Computed values

Compound  Symmetry  Method  Result  experimental value
La4IrGe2  C2/m  DFT (r2SCAN)  energy above hull 66 meV/atom; cohesive energy 5.21 eV/atom; states at Fermi level 0.85 per eV per atom; unenhanced Sommerfeld coefficient 14.00 mJ/(mol K²); density 7.52 g/cm³; formation energy with spin-orbit coupling -0.829 eV/atom  -
Au2YLaSi2  P-3m1, no. 164  DFT (r2SCAN)  energy above hull 0.0 meV/atom; cohesive energy 4.97 eV/atom; states at Fermi level 0.36 per eV per atom; unenhanced Sommerfeld coefficient 5.16 mJ/(mol K²); density 8.54 g/cm³; formation energy with spin-orbit coupling -0.965 eV/atom  -
Co4Ir  Imma  DFT (r2SCAN)  energy above hull 43 meV/atom; cohesive energy 5.16 eV/atom; states at Fermi level 0.67 per eV per atom; unenhanced Sommerfeld coefficient 7.90 mJ/(mol K²); density 12.18 g/cm³; formation energy with spin-orbit coupling 0.043 eV/atom  -
AlAuTi4N2  P-6m2, no. 187  DFT (r2SCAN)  energy above hull 23 meV/atom; cohesive energy 5.67 eV/atom; states at Fermi level 0.49 per eV per atom; unenhanced Sommerfeld coefficient 9.36 mJ/(mol K²); density 6.98 g/cm³; formation energy with spin-orbit coupling -1.265 eV/atom  -
Al3Sc  P6_3/mmc, no. 194  DFT (r2SCAN)  energy above hull 51 meV/atom; cohesive energy 4.13 eV/atom; states at Fermi level 0.42 per eV per atom; unenhanced Sommerfeld coefficient 3.92 mJ/(mol K²); density 3.04 g/cm³  Al3Sc (Pm-3m): density 3.032 g/cm³ (X-ray density)
La4COS2  P2/m, no. 10  DFT (r2SCAN)  energy above hull 44 meV/atom; cohesive energy 6.05 eV/atom; states at Fermi level 0.39 per eV per atom; unenhanced Sommerfeld coefficient 7.36 mJ/(mol K²); density 6.04 g/cm³  -
ordered BaIn2Ga1.5Al0.5  P-4m2, no. 115  DFT (r2SCAN)  energy above hull 34 meV/atom; cohesive energy 3.04 eV/atom; states at Fermi level 0.23 per eV per atom; unenhanced Sommerfeld coefficient 2.70 mJ/(mol K²); density 6.12 g/cm³  -
Ti8C3N4  C2/m, no. 12  DFT (r2SCAN)  energy above hull 26 meV/atom; cohesive energy 6.80 eV/atom; states at Fermi level 0.26 per eV per atom; unenhanced Sommerfeld coefficient 9.2 mJ/(mol K²); density 5.08 g/cm³  -
Pd6MnGe  P4/mmm, no. 123  DFT (r2SCAN)  energy above hull 56 meV/atom; cohesive energy 4.31 eV/atom; states at Fermi level 0.66 per eV per atom; unenhanced Sommerfeld coefficient 12.40 mJ/(mol K²); density 10.73 g/cm³  -
YPdSn  P-62m  DFT (r2SCAN)  energy above hull 99 meV/atom; cohesive energy 4.72 eV/atom; states at Fermi level 0.55 per eV per atom; unenhanced Sommerfeld coefficient 3.87 mJ/(mol K²); density 7.90 g/cm³; formation energy with spin-orbit coupling -0.889 eV/atom  -
Ni5Sc6Ge  Immm, no. 71  DFT (r2SCAN)  energy above hull 57 meV/atom; cohesive energy 4.79 eV/atom; states at Fermi level 0.67 per eV per atom; unenhanced Sommerfeld coefficient 19.0 mJ/(mol K²); density 5.47 g/cm³  -
CrGd2BaO5  Immm, no. 71  r2SCAN+U  energy above hull 102 meV/atom; states at Fermi level 0.15 per eV per atom; unenhanced Sommerfeld coefficient 3.06 mJ/(mol K²); density 7.74 g/cm³  -
Ca2CuSi  Amm2  DFT (r2SCAN)  energy above hull 61 meV/atom; cohesive energy 3.54 eV/atom; states at Fermi level 0.47 per eV per atom; unenhanced Sommerfeld coefficient 4.44 mJ/(mol K²); density 2.96 g/cm³  -
In3Ca4  R-3, no. 148  DFT (r2SCAN)  energy above hull 24 meV/atom; cohesive energy 2.73 eV/atom; states at Fermi level 0.48 per eV per atom; unenhanced Sommerfeld coefficient 7.84 mJ/(mol K²); density 4.05 g/cm³  -
Ba8Ni2Au  C2/m  DFT (r2SCAN)  energy above hull 88 meV/atom; cohesive energy 2.71 eV/atom; states at Fermi level 0.72 per eV per atom; unenhanced Sommerfeld coefficient 18.6 mJ/(mol K²); density 4.39 g/cm³; formation energy with spin-orbit coupling -0.074 eV/atom  -
CoLa3O7  Cmcm, no. 63  r2SCAN+U  energy above hull 124 meV/atom; states at Fermi level 0.20 per eV per atom; unenhanced Sommerfeld coefficient 5.2 mJ/(mol K²); density 6.37 g/cm³  -